First-principles data

crystal; symmetry; method; result
LaTaO4; Cmc21; MACE-MPA-0 (machine-learned potential); volume of the conventional unit cell (Z = 4) 337.7 Å³
tetragonal HfNiPtZn; I-4m2; DFT-r2SCAN; "unit cell volume 118.6 Å³; number of formula units Z 2"
ScGa2AlN4; P-42m; DFT-PBEsol; "unit cell volume 94.69 Å³; number of atoms in the cell 8"
orthorhombic Er3Fe2Si3; Cmcm; DFT-r2SCAN; unit cell volume (Z = 4) 581.1 Å³
tetragonal BaGe2PdSi; I4mm; MACE-MPA-0 (machine-learned potential); unit cell volume (Z = 2) 216.7 Å³
triclinic C20H19NO4; P-1; rVV10; "unit-cell volume 822.1 Å³; number of formula units Z 2; volume per atom 9.341 Å³"
trigonal Hf2S2Se4Sn; P3m1; MACE-MPA-0+D3(BJ) (machine-learned potential); "unit cell volume 213.2 Å³; number of formula units Z 1"
monoclinic BaGe2Se4Sr; P2/m; optB88-vdW; "volume of the unit cell 229.9 Å³; number of formula units Z 1"